Calculated properties

| Compound | Space group | Functional | Unit cell volume (116 atoms) [Å³] | Volume per atom [Å³] |
|---|---|---|---|---|
| C12H12Br2CdN2 | C2/c | r2SCAN+rVV10 | 1283 | 11.06 |